According to r2SCAN+rVV10, Th$_2$OsSn [P2$_1$/m] has an average volume per atom of 27.1 Å³ per atom.

According to r2SCAN, the random-alloy phase of Ta$_3$B$_{1.5}$Ga$_{0.5}$ [P4/mbm] has an average volume per atom of 13.5 Å³ per atom.